Calculated properties

Task: estimate the r2SCAN meta-GGA result for Mn₃KAsTe₂ [C2/m].
Answer: unit cell volume 820.7 Å³, number of atoms in the cell 28 and volume per atom 29.31 Å³